Simulation summary

According to r²SCAN+rVV10 shifted to the HSE06 gap, KAuSe$_2$ (P4/mbm) has a n$_o$(589 nm) of 3.05 and a n$_c$(589 nm) of 4.48.
At the r²SCAN shifted to the HSE06 gap level, CaLuCuSe$_3$ (Cmcm) shows a refractive index along the a axis at 589 nm of 2.86, a n$_b$(589 nm) of 2.80 and a n$_c$(589 nm) of 2.84.